r²SCAN predicts that Cu2CdSiSeS3 in Cm (remark: signs depend on the cell's orientation) has a Pockels coefficient (r53) of -0.27 pm/V, a Pockels coefficient (r31) of -0.26 pm/V, a Pockels coefficient (r62) of -0.09 pm/V and a Pockels coefficient (r21) of -0.05 pm/V.